DFT results

Task: estimate the r²SCAN result for Sc2TaIr5B2 in P4/mbm.
Answer: energy above the convex hull 24 meV per atom, E_coh 7.28 eV per atom, total DOS at the Fermi energy 0.28 per eV per atom, band-structure Sommerfeld coefficient γ_band 6.6 mJ/(mol K²), crystal density 14.89 g/cm^3 and ΔEf with SOC -0.867 eV per atom

Q: What does r²SCAN give for Zr2Pd4Al3 in C2/m?
A: The energy above the convex hull is 97 meV per atom, the E_coh is 5.04 eV per atom, the total DOS at the Fermi energy is 0.48 per eV per atom, the band-structure Sommerfeld coefficient γ_band is 10.08 mJ/(mol K²) and the crystal density is 7.58 g/cm^3.

Q: What does r²SCAN give for Sc2RuGe2 in Immm?
A: The energy above the convex hull is 91 meV per atom, the E_coh is 5.20 eV per atom, the total DOS at the Fermi energy is 0.48 per eV per atom, the band-structure Sommerfeld coefficient γ_band is 5.60 mJ/(mol K²) and the crystal density is 6.33 g/cm^3.

Task: estimate the r²SCAN result for Mg2Al3Ge in R-3m.
Answer: energy above the convex hull 192 meV per atom, E_coh 3.00 eV per atom, total DOS at the Fermi energy 0.41 per eV per atom, band-structure Sommerfeld coefficient γ_band 5.82 mJ/(mol K²) and crystal density 3.06 g/cm^3

Task: estimate the r²SCAN result for Ti2NbGe6 in C222.
Answer: energy above the convex hull 35 meV per atom, E_coh 4.72 eV per atom, total DOS at the Fermi energy 0.32 per eV per atom, band-structure Sommerfeld coefficient γ_band 6.75 mJ/(mol K²) and crystal density 7.25 g/cm^3

Q: What does r²SCAN give for TaRu2P in Pnma?
A: The energy above the convex hull is 0.0 meV per atom, the E_coh is 6.65 eV per atom, the total DOS at the Fermi energy is 0.30 per eV per atom, the band-structure Sommerfeld coefficient γ_band is 2.80 mJ/(mol K²), the crystal density is 12.26 g/cm^3 and the ΔEf with SOC is -0.666 eV per atom.

Task: estimate the r²SCAN result for CaIrPd in Imma.
Answer: energy above the convex hull 48 meV per atom, E_coh 5.02 eV per atom, total DOS at the Fermi energy 0.48 per eV per atom, band-structure Sommerfeld coefficient γ_band 3.39 mJ/(mol K²), crystal density 10.3 g/cm^3 and ΔEf with SOC -0.583 eV per atom

Q: What does r²SCAN give for ordered Hf0.5Zr0.5Au3 in C2/m?
A: The energy above the convex hull is 57 meV per atom, the E_coh is 4.54 eV per atom, the total DOS at the Fermi energy is 0.48 per eV per atom, the band-structure Sommerfeld coefficient γ_band is 4.48 mJ/(mol K²), the crystal density is 16.57 g/cm^3 and the ΔEf with SOC is -0.494 eV per atom.

Q: What does r²SCAN give for LaRh2As2 in C2/m?
A: The energy above the convex hull is 60 meV per atom, the E_coh is 5.12 eV per atom, the total DOS at the Fermi energy is 0.43 per eV per atom, the band-structure Sommerfeld coefficient γ_band is 5.05 mJ/(mol K²) and the crystal density is 8.47 g/cm^3.

Q: What does r²SCAN give for ZrCuAuAl in P63mc?
A: The energy above the convex hull is 23 meV per atom, the E_coh is 4.66 eV per atom, the total DOS at the Fermi energy is 0.45 per eV per atom, the band-structure Sommerfeld coefficient γ_band is 4.28 mJ/(mol K²), the crystal density is 9.30 g/cm^3 and the ΔEf with SOC is -0.537 eV per atom.

Task: estimate the r²SCAN result for Sr8In2P in C2/m.
Answer: energy above the convex hull 62 meV per atom, E_coh 2.53 eV per atom, total DOS at the Fermi energy 0.60 per eV per atom, band-structure Sommerfeld coefficient γ_band 15.6 mJ/(mol K²) and crystal density 3.24 g/cm^3

Task: estimate the r²SCAN result for NbV2Rh3 in P4/mmm.
Answer: energy above the convex hull 43 meV per atom, E_coh 5.78 eV per atom, total DOS at the Fermi energy 0.73 per eV per atom, band-structure Sommerfeld coefficient γ_band 10.32 mJ/(mol K²) and crystal density 9.76 g/cm^3

Q: What does r²SCAN+rVV10 give for KBaAg2Te4 in I4mm?
A: The energy above the convex hull is 0.0 meV per atom, the E_coh is 3.30 eV per atom, the total DOS at the Fermi energy is 0.24 per eV per atom, the band-structure Sommerfeld coefficient γ_band is 4.48 mJ/(mol K²), the crystal density is 6.11 g/cm^3 and the ΔEf with SOC is -0.862 eV per atom.

Q: What does r²SCAN give for SrFe2Al3 in Cmcm?
A: The energy above the convex hull is 53 meV per atom, the E_coh is 3.86 eV per atom, the total DOS at the Fermi energy is 0.59 per eV per atom, the band-structure Sommerfeld coefficient γ_band is 8.34 mJ/(mol K²) and the crystal density is 4.16 g/cm^3.

Q: What does r²SCAN give for Fe5B2P in I4/mcm?
A: The energy above the convex hull is 0.0 meV per atom, the E_coh is 5.18 eV per atom, the total DOS at the Fermi energy is 0.57 per eV per atom, the band-structure Sommerfeld coefficient γ_band is 10.80 mJ/(mol K²) and the crystal density is 7.11 g/cm^3.

Q: What does r²SCAN give for Sc5Mg in P4/mmm?
A: The energy above the convex hull is 32 meV per atom, the E_coh is 3.62 eV per atom, the total DOS at the Fermi energy is 0.62 per eV per atom, the band-structure Sommerfeld coefficient γ_band is 8.82 mJ/(mol K²) and the crystal density is 2.78 g/cm^3.